First-principles data

Ni6Pt2CoCu5 (Cm, monoclinic)
functional: DFT-r2SCAN
remark: doubtful
cell volume V: 328.4 Å³
number of formula units Z: 2

SrCuP2 (Fmm2)
functional: DFT-r2SCAN
cell volume V: 635.8 Å³
number of atoms in the cell: 32
volume per atom: 19.87 Å³

TaW3 (P4/mmm)
functional: OFR2
cell volume V (4 atoms): 64.61 Å³
volume per atom: 16.15 Å³

Hf5ZrAlAs2 (Amm2)
functional: DFT-r2SCAN
cell volume V (18 atoms): 353.2 Å³
volume per atom: 19.62 Å³

PdY (Cmcm, orthorhombic)
functional: optB88-vdW
cell volume V: 178.9 Å³
number of atoms in the cell: 8
volume per atom: 22.36 Å³

NbBa2ScO6 (P4/mmm, tetragonal)
functional: DFT-r2SCAN
cell volume V: 140.4 Å³
number of atoms in the cell: 10

TiKF4 (Cmcm, orthorhombic)
functional: r2SCAN+rVV10
cell volume V (24 atoms): 369.1 Å³

Ru2NbTa (Imma, orthorhombic)
functional: TM
cell volume V: 250.8 Å³
number of atoms in the cell: 16
volume per atom: 15.67 Å³